DFT results

1. Al₂Cu in P3̄m1: PET-OMat-S (machine-learned potential) volume of the unit cell (Z = 1) 43.94 Å³, volume per atom 14.65 Å³
2. TiNb₂N in P4/nmm: LDA volume of the unit cell (Z = 2) 107.2 Å³, volume per atom 13.40 Å³
3. Sr(N₃)Cl in P2₁/m: r2SCAN volume of the unit cell (10 atoms) 169.9 Å³
4. Ba₂Ru₂HgAs₂ in P2₁/m: r2SCAN+rVV10 volume of the unit cell (Z = 2) 365.3 Å³